Calculated properties

Al1 Cu1 W1 (Imma) | hybrid DFT (HSE06) | unit cell volume 160.4 Å³ | number of atoms in the cell 12
Cr2 Cu1 Se4 (Fd-3m) | DFT (r2SCAN) | unit cell volume 1116 Å³ | number of atoms in the cell 56